DFT results

Crystal, Space group, Theory, Result
U(PO4)F, Pnma, r2SCAN+U, energy above hull 0.0 meV/atom; density 6.02 g/cm³
Pb2Ti4O9F2, No. 12, r2SCAN shifted to the HSE06 gap, refractive index at long wavelengths 2.24; electronic permittivity 5.01; refractive index at 589 nm 2.32; birefringence at long wavelengths 0.056; birefringence at 589 nm 0.070; Abbe number 22
Cs4NpO5, No. 87, r2SCAN+rVV10, net magnetic moment 0.00 μB/atom
NiPtSi2, No. 11, r2SCAN meta-GGA, "rms displacement at 298 K (Ni, a) 0.063 Å; rms displacement at 298 K (Ni, b) 0.086 Å; rms displacement at 298 K (Ni, c) 0.075 Å; rms displacement at 298 K (Pt, a) 0.060 Å; rms displacement at 298 K (Pt, b) 0.069 Å; rms displacement at 298 K (Pt, c) 0.058 Å"